{"formula": "largely disordered AlY on amorphous ZrO2 with 2 O/nm² between them", "xc": "DFT-r2SCAN", "remark": "a learned potential made the glass; this method failed its lab check", "eWF [eV]": 3.282}
{"formula": "crystalline NbV/a-Al2O3 gate stack, with 4.5 interfacial O atoms per nm²", "xc": "DFT-r2SCAN", "remark": "a learned potential made the glass; this method failed its lab check", "eWF [eV]": 4.231}
{"formula": "crystalline Mo3Ta/a-ZrO2 gate stack, with 7 interfacial O atoms per nm²", "xc": "DFT-r2SCAN", "remark": "a learned potential made the glass; this method failed its lab check", "eWF [eV]": 3.962}
{"formula": "crystalline Ni3Ir/a-Al2O3 gate stack, with 4.5 interfacial O atoms per nm²", "xc": "DFT-r2SCAN", "remark": "a learned potential made the glass; this method failed its lab check", "eWF [eV]": 5.783}
{"formula": "largely disordered CaMg/a-HfO2 gate stack", "xc": "DFT-r2SCAN", "remark": "a learned potential made the glass; this method failed its lab check", "eWF [eV]": 3.232}
{"formula": "Ti3Ni/a-HfO2 gate stack", "xc": "DFT-r2SCAN", "remark": "a learned potential made the glass; this method failed a lab check: effective work function on HfO₂", "eWF [eV]": 3.56}
{"formula": "W3Be on amorphous HfO2", "xc": "DFT-r2SCAN", "remark": "a learned potential made the glass; this method failed a lab check: effective work function on HfO₂", "eWF [eV]": 3.762}
{"formula": "AlSn/a-Al2O3 gate stack", "xc": "DFT-r2SCAN", "remark": "a learned potential made the glass; this method failed a lab check: effective work function on HfO₂", "eWF [eV]": 3.941}
{"formula": "MoZr on amorphous ZrO2", "xc": "DFT-r2SCAN", "remark": "a learned potential made the glass; this method failed a lab check: effective work function on HfO₂", "eWF [eV]": 3.798}